DFT results

* PrMnSi [P4/nmm]: r²SCAN volume of the conventional unit cell 128.6 Å³, number of atoms in the cell 6, volume per atom 21.43 Å³
* body-centered cubic silver phosphate: r2SCAN+D3 cell volume 214.6 Å³, number of atoms in the cell 16, volume per atom 13.41 Å³
* Ti2AlN3 [P-3m1]: PET-OMat-S (machine-learned potential) unit-cell volume 55.59 Å³, number of formula units Z 1, volume per atom 9.266 Å³
* InScAs4N6 [P3m1]: MACE-MPA-0 (machine-learned potential) volume of the unit cell 188.1 Å³, number of atoms in the cell 12, volume per atom 15.67 Å³
* cadmium cyanamide (CdCN2) [R-3m]: HSE conventional cell volume (hexagonal axes) 161.1 Å³, number of formula units Z 3
* Y2AgSn [Fm-3m]: r2SCAN-L volume of the conventional unit cell (Z = 4) 402.4 Å³
* ordered AlP0.8Sb0.2 [I-4]: r2SCAN+D4 cell volume 437.0 Å³, number of atoms in the cell 20, volume per atom 21.85 Å³
* InB7N4P4 [Pmm2]: PBE+D3(BJ) unit cell volume (16 atoms) 204.2 Å³
* AlIn5P6 [P31m]: PET-OMAD-S (machine-learned potential) cell volume V (Z = 1) 293.9 Å³, volume per atom 24.49 Å³
* ordered Mg0.8Zn0.2S [R3m]: SevenNet-l3i5 (machine-learned potential) unit cell volume (hexagonal axes, 30 atoms) 676.3 Å³, volume per atom 22.54 Å³
* CO2-III [Cmce]: rVV10 (remark: doubtful: two programs disagree under rVV10) unit-cell volume 164.1 Å³, number of formula units Z 4, volume per atom 13.68 Å³
* BaMnAlIn2 [P4/mmm]: rMS-RPBEl volume of the conventional unit cell (Z = 1) 124.9 Å³
* ordered Hg0.5Zn0.5S0.5Se0.5 [R3m]: r²SCAN conventional cell volume (hexagonal axes, 12 atoms) 291.1 Å³
* La4Ga2Al [R-3m]: HSE cell volume V (hexagonal axes) 625.1 Å³, number of formula units Z 3
* BiW2O6 [P4/mmm]: r²SCAN volume of the conventional unit cell 119.6 Å³, number of formula units Z 1
* Cs3PdAu2Br9 [P-3m1]: r2SCAN+rVV10 volume of the conventional unit cell 451.5 Å³, number of atoms in the cell 15
* magnesium metastannate (MgSnO3) [P21/m]: GGA-PBEsol cell volume 131.7 Å³, number of atoms in the cell 10
* magnesium phosphide (Mg3P2) [P-3m1]: PET-OMat-S (machine-learned potential) unit cell volume (Z = 1) 98.18 Å³
* Rb2AgF5 [P4/mmm]: r²SCAN cell volume V (8 atoms) 155.9 Å³, volume per atom 19.49 Å³
* CsSm2CuS4 [Cmcm]: r2SCAN+rVV10 conventional cell volume 798.4 Å³, number of formula units Z 4, volume per atom 24.95 Å³
* La2PI2 [P-3m1]: vdW-DF3-opt2 unit cell volume (Z = 1) 173.0 Å³
* Sr2Sn [Pnma]: r²SCAN unit-cell volume (12 atoms) 459.6 Å³
* TaMoIrRh [Pmmm]: rev-vdW-DF2 cell volume V (Z = 1) 60.78 Å³
* KSrHgSb [P-43m]: r²SCAN unit-cell volume (Z = 4) 543.8 Å³, volume per atom 33.99 Å³